r2SCAN gives AlBe4Pd [F-43m, #216] a cell volume of 236.9 Å³ and a number of formula units Z of 4.
r2SCAN predicts that Th2Zn17-type Sm2Fe15Al2 [R-3m] has a unit cell volume (hexagonal axes, 57 atoms) of 809.4 Å³.
r²SCANh predicts that AuCa16O48Ti15 [P1, #1] has a unit cell volume (Z = 1) of 892.8 Å³ and a volume per atom of 11.16 Å³.
PBEsol predicts that SeTeZn2 [P3m1, #156] has a cell volume of 100.0 Å³ and a number of formula units Z of 1.
PBEsol predicts that hexagonal close-packed sodium has a cell volume V (2 atoms) of 72.80 Å³ and a volume per atom of 36.40 Å³.
r2SCAN predicts that In2Bi [R-3m] has a conventional cell volume (hexagonal axes) of 782.5 Å³ and a number of atoms in the cell of 27.
r2SCAN predicts that TiTaMoIr [F-43m] has a cell volume V (Z = 4) of 250.8 Å³ and a volume per atom of 15.67 Å³.
LDA predicts that RuO2 [P42/mnm] has a unit cell volume of 60.42 Å³, a number of atoms in the cell of 6 and a volume per atom of 10.07 Å³.
r2SCAN gives CsLi2NbS4 [Ama2, #40] a unit cell volume (32 atoms) of 922.6 Å³ and a volume per atom of 28.83 Å³.
WC gives O8Si3Sn [C2/m, #12] a conventional cell volume of 214.9 Å³ and a number of atoms in the cell of 24.
r2SCAN predicts that NbO12Ti5 [C2/m, #12] has a unit cell volume of 384.1 Å³ and a number of formula units Z of 2.
PBEsol gives Ag2CuS4Sn [I-4, #82] a unit-cell volume of 343.5 Å³ and a number of formula units Z of 2.
r2SCAN predicts that ClNaSiSr2 [P4mm, #99] has a volume of the conventional unit cell of 217.1 Å³ and a number of atoms in the cell of 5.
PET-OMat-S (machine-learned potential) predicts that Mn2Ta Laves phase has a cell volume (12 atoms) of 157.0 Å³.
LDA gives AuGa7 [Fm-3m, #225] a unit cell volume of 542.9 Å³ and a number of atoms in the cell of 32.
r²SCAN+rVV10 predicts that C6H8I4N4Pb [C2/c, #15] has a unit cell volume of 1565 Å³ and a number of atoms in the cell of 92.